First-principles data

Calculations on Cr3Sr5O12Cl (space group P63) with r2SCAN+U yield a depth of the other spin channel's band edge below the valence band maximum of 2.30 eV and an energy of the other spin channel's band edge above the conduction band minimum of 0.89 eV.

Calculations on ordered Hf0.25Zr0.5Ti0.25O2 (space group I-42m) (biaxial ε∥ = +2%, (001) plane) with r²SCAN yield a total energy per atom referenced to zero strain of 13.92 meV/atom and a direction-averaged in-plane stress σip (positive for tension) of 9.844 GPa.

With HSE06+D3, we obtain for Cs2Ag2ZrTe4 (space group C222) an E_f of -0.89 eV per atom.

With HSE, we obtain for C on Si's site next to a vacancy of Si in β-Si3N4 (space group P63/m) (remark: C_Si–v_Si can rearrange into a lower defect; v_Si can rearrange into a lower defect) a pairing energy (positive = bound) for (C_Si-Va_Si)× formed from C_Si× + Va_Si× of 2.36 eV.

Calculations on GaZr2N (space group R-3m) with SevenNet-0 (machine-learned potential) yield a lowest zone-center optical phonon frequency (negative if imaginary) of 103.4 cm⁻¹.

Calculations on O_N-Mn_Ga in GaN with HSE yield a net magnetic moment of the defect with charge +2 of 3 μ_B, a net magnetic moment of the defect with charge +1 of 4 μ_B and a net magnetic moment of the defect with charge 0 of 5 μ_B.

With r2SCAN + spin-orbit coupling, we obtain for Na3La2AcSe6 (space group C2/m) a SOC-induced valence-band spin splitting of 0.00 meV, a valence-band linear Rashba/Dresselhaus spin-splitting coefficient of 0.00 eV Å, a conduction band spin-splitting energy of 0.00 meV and a conduction band spin splitting parameter αc of 0.00 eV Å.

With HSE12, we obtain for V3W3N4 (space group P4mm) a near-Fermi-level density of states (DOS, window half-width ≈ 0.4 eV) of 0.323 states/eV per atom.

With r²SCAN, we obtain for Nd2Cu2Cd (space group Cmmm) a spectral reflectance R(λ) at 450 nm of 43 %, a spectral reflectance R(λ) at 550 nm of 53 %, a spectral reflectance R(λ) at 633 nm of 60 % and a spectral reflectance R(λ) at 650 nm of 61 %.

With r2SCAN+rVV10, we obtain for PtSeS (space group P21/m) a ΔE_hull of 8 meV/atom, a cohesive energy per atom of 4.40 eV per atom, a density ρ of 8.43 g/cm3 and a formation energy E_f calculated with spin–orbit coupling (SOC) of -0.433 eV per atom.

Calculations on ScTe5 (space group Cmcm) with HSE yield a theoretical band gap of 0.00 eV.

With r2SCAN+rVV10, we obtain for La3AsN (space group C2/m) a net magnetic moment μ of 0.00 μ_B/atom.

With r²SCAN, we obtain for V5NbC3 (space group C2/m) a NN V–C separation of 1.98 Å and a NN Nb–C separation of 2.07 Å.

Calculations on NaHgAsO4 (space group Cmcm) with r²SCAN yield a G-modulus of 30 GPa and a Young modulus of 79 GPa.

With r2SCAN+rVV10, we obtain for InBiS2 (space group P21/m) a ΔE_hull of 158 meV/atom, a cohesive energy per atom of 3.26 eV per atom, a density ρ of 5.83 g/cm3 and a formation energy E_f calculated with spin–orbit coupling (SOC) of -0.365 eV per atom.

Calculations on Ba2SbAsO6 (space group Cm) with SevenNet-l3i5+D3(BJ) (machine-learned potential) yield a lowest zone-center optical phonon frequency (negative if imaginary) of 26.62 cm⁻¹.

With r2SCAN + spin-orbit coupling, we obtain for positive charge carriers (holes) in B3 AlP a thermopower at 300 K for a doping level of 1e+18 cm⁻³ of 594 μV/K, a thermopower at 300 K for a doping level of 1e+19 cm⁻³ of 397 μV/K, a thermopower at 300 K for a doping level of 1e+20 cm⁻³ of 210 μV/K and a thermopower at 300 K for a doping level of 1e+21 cm⁻³ of 66 μV/K.

With HSE, we obtain for MgAcGeI (space group R-3m) a theoretical Eg (direct) of 1.50 eV, a theoretical band gap with SOC of 1.28 eV and a theoretical direct band gap with SOC of 1.50 eV.

Calculations on Sn–In–Zn–O glass (19 at.% Sn, 9.5 at.% In, 9.5 at.% Zn and 61.9 at.% O) with r²SCAN (remark: a learned potential made the glass) yield a low-frequency dielectric constant of 15.714.

Calculations on Hg2P3Cl (space group C2/c) with r²SCAN yield a compression modulus of 56 GPa.

Calculations on Ta11Nb5 (space group Pm) with r²SCAN yield a density of states at the Fermi level with spin-orbit coupling of 1.29 per eV per atom and a SOC-corrected cohesive energy of 7.15 eV per atom.

With r²SCAN, we obtain for the (110) face of L21-AlTiNi2 (top layer AlTiNi2, then AlTiNi2) a direction-averaged surface stress (tensile positive) of 2.8 N/m.

Calculations on Sm on Sr's site in SrB2O4 (space group Pbcn) with r2SCAN with HSE06 band edges yield an E_ZPL (hole capture, initial charge 0) of 5.51 eV, a reorganization energy for hole capture by the q = 0 defect of 2.52 eV, an average phonon energy for hole capture in charge state 0 of 93 meV, a lower-bound Huang-Rhys factor for capture of a hole by the defect with charge 0 of 27.0, a classical activation energy for non-radiative capture of a hole by the defect with charge 0 of 0.89 eV and a peak photon energy emitted if hole capture by the 0 charge state is radiative of 2.99 eV.

With r²SCAN, we obtain for Y5ScSe6 (space group C2/m) a ρλ product along the least favorable axis of 12.7 ×10⁻¹⁶ Ω m².